MoHf2 in I4/mmm by r2SCAN+SOC => unit-cell volume (Z = 2) 118.6 Å³
indium gallium zinc oxide in R3m by SevenNet-l3i5 (machine-learned potential) => volume of the unit cell (hexagonal axes) 255.4 Å³, number of atoms in the cell 21
AlPt3 in Fm-3m by optPBE-vdW => volume of the conventional unit cell (Z = 4) 250.5 Å³
Cu3ScY2 in P4/mmm by DFT (PBEsol) => volume of the unit cell (Z = 1) 113.2 Å³
GaNH2 in R3m by rev-vdW-DF2 => volume of the unit cell (hexagonal axes, Z = 3) 126.1 Å³
Al3GaTiZr3 in Pm by DFT (PBE) => volume of the unit cell 147.8 Å³, number of formula units Z 1
Nb2HfSi6 in C222 by PET-OMat-S (machine-learned potential) => volume of the unit cell 274.0 Å³, number of formula units Z 2
Nb2S5 in I4/mmm by DFT (PBE) => cell volume V (Z = 2) 483.3 Å³, volume per atom 34.52 Å³